When orthorhombic Ag<sub>2</sub>SiTe<sub>3</sub> [Cmc2<sub>1</sub>] is calculated with HSE06+SOC, the a-axis electrical conductivity per relaxation time σ/τ of the undoped material at 600 K is 4.7e-05 ×10¹⁸ per Ω m s, the a-axis electrical conductivity per relaxation time σ/τ of the undoped material at 900 K is 0.0040 ×10¹⁸ per Ω m s, the relaxation-time-normalized electrical conductivity of the undoped crystal parallel to the b axis at 600 K is 5.4e-05 ×10¹⁸ per Ω m s, the relaxation-time-normalized electrical conductivity of the undoped crystal parallel to the b axis at 900 K is 0.0048 ×10¹⁸ per Ω m s, the conductivity-to-relaxation-time ratio (undoped, c direction, 600 K) is 0.00011 ×10¹⁸ per Ω m s and the conductivity-to-relaxation-time ratio (undoped, c direction, 900 K) is 0.0088 ×10¹⁸ per Ω m s.